Calculated properties

Ti2GeC MAX phase (P6_3/mmc, no. 194)
functional: DFT-r2SCAN
colour CIELAB (L*): 75
colour CIELAB (a*): -1
colour CIELAB (b*): 1
colour CIELAB (C*): 2

Sc3CoAl3Sn2 (P-62m, no. 189)
functional: DFT-r2SCAN
colour CIELAB (L*): 75
colour CIELAB (a*): -1
colour CIELAB (b*): -1
colour CIELAB (C*): 2

Ba3Pd3In (Cmcm)
functional: DFT-r2SCAN
colour CIELAB (L*): 73
colour CIELAB (a*): 2
colour CIELAB (b*): 3
colour CIELAB (C*): 3

Ti5Pt2C3 (R-3m, no. 166)
functional: DFT-r2SCAN
colour CIELAB (L*): 76
colour CIELAB (a*): 1
colour CIELAB (b*): 4
colour CIELAB (C*): 4